Computed values

| Crystal | Space group | Method | Remark | Result |
|---|---|---|---|---|
| Ni₃MnSe₆ | R3 | r2SCAN meta-GGA | - | total magnetic moment 0.00 μB/formula unit |
| TmLuPdPt | F-43m | DFT (PBE) | 4f moments left out | magnetic moment 0.00 μB per formula unit |
| Mg3(SO4)2(OH)2 | C2/m | HSE06 hybrid DFT | - | total spin moment 0.00 μB per formula unit |
| Hf3Co3Ge2Si | P-6 | DFT (PBEsol) | - | net magnetic moment per formula unit 0.39 μB |
| EuZnSi | P6₃/mmc | r2SCAN meta-GGA | - | total magnetic moment 7.03 μB per formula unit |
| BaCuO2Br | Cmcm | r2SCAN meta-GGA | - | total spin moment 0.00 μB/formula unit |
| Y₂NiAs₂ | P6₃/mmc | r2SCAN meta-GGA | - | magnetic moment 0.00 μB per formula unit |
| calcium ferrite-type strontium indium oxide | - | r²SCANh | - | magnetic moment 0.00 μB/formula unit |
| Ge₂C | C2/m | r2SCAN meta-GGA | - | total spin moment 0.00 μB/formula unit |
| Mg₃Hf₂N₄ | R3̄m | DFT (PBEsol) | - | total magnetic moment per formula unit 0.00 μB |
| SnBi₆Sb₂Se | Imm2 | r²SCAN+rVV10 | - | net moment per formula unit 0.00 μB |
| Ca2VO3 | Immm | r²SCAN+U | - | magnetic moment 0.00 μB/formula unit |
| FeNiZn₂ | P4/mmm | r2SCAN meta-GGA | - | net magnetic moment 2.53 μB per formula unit |
| MgRhZn2 | I4/mmm | r2SCAN meta-GGA | - | net magnetic moment per formula unit 0.00 μB |
| Ba₂W₂N₅ | C2/m | HSE06+D3 | - | total magnetic moment per formula unit 0.00 μB |
| zirconium silicon telluride | P4/nmm | DFT (PBE) | - | total magnetic moment per formula unit 0.00 μB |
| Cu₂HgSnO₄ | I4̄2m | r2SCAN meta-GGA | - | magnetic moment 0.34 μB/formula unit |
| strontium selenite | Pnma | DFT (PBE) | - | net moment per formula unit 0.00 μB |
| CaZr2O5 | P21/c | HSE06 hybrid DFT | - | net magnetic moment 0.00 μB per formula unit |
| alpha-V2O5 | Pmmn | r²SCAN+rVV10 | - | magnetic moment 0.00 μB per formula unit |
| AlWO4 | C2/m | r²SCAN+U | - | total magnetic moment 0.00 μB/formula unit |
| Ag₂VAsO₆ | P1̄ | r2SCAN meta-GGA | - | magnetic moment per formula unit 0.00 μB |
| CsBiTa₂O₇ | Amm2 | r2SCAN meta-GGA | - | total magnetic moment per formula unit 0.00 μB |
| Sr₂IrSiC₆ | P6̄m2 | DFT (PBEsol) | - | total spin moment 0.00 μB/formula unit |